Calculated properties

Compound & Space group & Theory & Result \\
\hline
InGaAs2 & Pna2_1 & r2SCAN+rVV10 & volume of the unit cell 402.2 Å³; number of formula units Z 4 \\
L1₂-ordered AgPd3 & - & PET-OMAD-S (machine-learned potential) & volume of the conventional unit cell 60.00 Å³; number of atoms in the cell 4 \\
In3GaAlN5 & R3m & PBEsol0+SOC & conventional cell volume (hexagonal axes, 30 atoms) 399.0 Å³; volume per atom 13.30 Å³ \\
WGeTi & I4mm & SevenNet-l3i5 (machine-learned potential) & volume of the unit cell (Z = 2) 93.87 Å³; volume per atom 15.64 Å³ \\